HSE06+SOC gives Cs3AuGe4 [#59] a σ/τ at zero doping and T = 600 K of 8.2e-05 ×10¹⁸ per Ω m s and a σ/τ at zero doping and T = 900 K of 0.0079 ×10¹⁸ per Ω m s.